First-principles data

Calculations on CuAsO3 [R-3] with HSE06+SOC yield an a-axis electrical conductivity per relaxation time σ/τ of the undoped material at 600 K of 0.012 ×10¹⁸ per Ω m s, an a-axis electrical conductivity per relaxation time σ/τ of the undoped material at 900 K of 0.27 ×10¹⁸ per Ω m s, a c-axis electrical conductivity per relaxation time σ/τ of the undoped material at 600 K of 0.0087 ×10¹⁸ per Ω m s and a c-axis electrical conductivity per relaxation time σ/τ of the undoped material at 900 K of 0.19 ×10¹⁸ per Ω m s.